compound  space group  system  method  result
Hf2Co2Au  P4/mbm  (101) surface, 10.2 Å film  HSE06  computed band gap 0.0 eV
Cu$_{2}$SnTe$_{3}$  Imm2, orthorhombic  -  r2SCAN+rVV10  occupation n_3d per Cu atom 9.8; barycentre of the filled part of the Cu 3d band referenced to the Fermi energy -2.69 eV; occupation n_5s per Sn atom 1.5; barycentre of the filled part of the Sn 5s band referenced to the Fermi energy -8.41 eV; occupation n_5p per Sn atom 2.2; occupation n_5s per Te atom 1.8
Be$_{2}$Sn$_{2}$P$_{3}$Sb  C2, monoclinic  -  PBEsol+D3(BJ)  hole effective mass (harmonic mean over directions) 0.164 m0
Ba3RhAg  P21/m  -  r2SCAN  imaginary part of the interband dielectric function at 0.5 eV 44; imaginary part of the interband dielectric function at 0.75 eV 24; imaginary part of the interband dielectric function at 1 eV 13; imaginary part of the interband dielectric function at 1.25 eV 13; imaginary part of the interband dielectric function at 1.5 eV 13; imaginary part of the interband dielectric function at 2 eV 12